Formula, Symmetry, System, Method, Sommerfeld coefficient [mJ/(mol K²)]
CoRh₂S₄, "Fd-3m, no. 227", -, PBEsol+DMFT, 10.479
CoCuAl₂, "Fm-3m, no. 225", -, PBEsol+DMFT, 6.692
Hf₅AlRh₄, "P4/mmm, no. 123", at 6 GPa, PBEsol+DMFT, 18.45
Nb₂MoZn, "P4/mmm, no. 123", -1.5% uniaxial strain parallel to [110], PBEsol+DMFT, 4.760